Simulation summary

| formula | space group | system | theory | remark | result |
|---|---|---|---|---|---|
| La5AgIn4 | P4/mmm | (101) facet, 10.9 Å thick film | HSE06 | - | density of states within about 0.2 eV of the Fermi energy 0.886 states/eV per atom |
| WZrC2 | R-3m | - | r2SCAN | - | density of states within about 0.2 eV of the Fermi energy 0.272 states/eV per atom; mean magnitude of the group velocity on the Fermi surface 6.167 10⁵ m/s; ħω_p (directional average) 5.072 eV; ωp (basal plane) 5.284 eV; unscreened plasma frequency along c 4.618 eV; direction-averaged ρλ 12.55 10⁻¹⁶ Ω m² |
| Mg2LaZn2Sn2 | R-3m | (11-20) facet, 7.0 Å thick film | r2SCAN+SOC | - | density of states within about 0.2 eV of the Fermi energy 0.357 states/eV per atom |
| V5OsSi2 | P-4m2 | - | HSE06 | - | density of states within about 0.2 eV of the Fermi energy 0.345 states/eV per atom |
| W2B3 | Imm2 | (100) in-plane biaxial strain of +0.5% | PBEsol | - | density of states within about 0.2 eV of the Fermi energy 0.262 states/eV per atom; total energy per atom referenced to zero strain 0.991 meV per atom; direction-averaged in-plane stress σip (positive for tension) 3.409 GPa |
| LaIr2B2N | I4/mmm | -0.8% uniaxial strain along [001] | SCAN+rVV10 | - | density of states within about 0.2 eV of the Fermi energy 0.171 states/eV per atom; total energy per atom referenced to zero strain 0.642 meV per atom; axial stress under uniaxial loading (tensile positive) -2.134 GPa |
| K3ZnF6 | P-1 | (001) in-plane biaxial strain of -1.5% | r2SCAN+D3(BJ) | doubtful: a missing or small moment may come from starting with too little spin, or none | density of states within about 0.2 eV of the Fermi energy 0.997 states/eV per atom |
| MgMoF6 | Fm-3m | - | LDA | - | density of states within about 0.2 eV of the Fermi energy 0.860 states/eV per atom; spin polarization around the Fermi energy 100 %; maximum local spin moment 1.056 Bohr magnetons |